Computed values

Q: What does r²SCAN give for gamma-CuMoO4 (space group P-1)?
A: The d ln μ/d ln V of the magnetic moment μ is -0.03 and the B is 73.4 GPa.
Experiment gives CuMoO4 (α, P-1) a bulk modulus of 67 GPa (powder, second-order Birch-Murnaghan fit, B0' fixed at 4, high-pressure XRD).

Task: estimate the r²SCAN result for cubic Ti3SnH (space group Pm-3m).
Answer: d ln μ/d ln V of the magnetic moment μ 5.06 and B 126 GPa

Task: estimate the r²SCAN result for cubic Ba2LaPtO6 (space group Fm-3m).
Answer: d ln μ/d ln V of the magnetic moment μ 0.14 and B 135 GPa

Task: estimate the r²SCAN result for Zr3Fe8Ga (space group R3m).
Answer: d ln μ/d ln V of the magnetic moment μ 1.14 and B 137 GPa

Task: estimate the r²SCAN result for hexagonal Sc3Sn (space group P6_3/mmc).
Answer: d ln μ/d ln V of the magnetic moment μ 0.41 and B 71.9 GPa

Task: estimate the r²SCAN result for hexagonal TiPdZn (space group P6_3/mmc).
Answer: d ln μ/d ln V of the magnetic moment μ 2.73 and B 148 GPa

Task: estimate the r²SCAN result for CrIr4 (space group I4/m).
Answer: d ln μ/d ln V of the magnetic moment μ 1.95 and B 313 GPa

Task: estimate the r²SCAN result for tetragonal Fe5Ni4 (space group I4/mmm).
Answer: d ln μ/d ln V of the magnetic moment μ 0.54 and B 186 GPa

Q: What does r²SCAN give for cubic VOs (space group Pm-3m)?
A: The d ln μ/d ln V of the magnetic moment μ is 2.95 and the B is 293 GPa.

Q: What does r²SCAN give for hexagonal Ti6NiSn2 (space group P-62m)?
A: The d ln μ/d ln V of the magnetic moment μ is 3.65 and the B is 116 GPa.

Task: estimate the r²SCAN result for tetragonal Zr4NbGa3 (space group I4/mcm).
Answer: d ln μ/d ln V of the magnetic moment μ 1.69 and B 122 GPa

Q: What does r²SCAN give for orthorhombic YbPt (space group Pnma)?
A: The d ln μ/d ln V of the magnetic moment μ is -0.49 and the B is 93.1 GPa.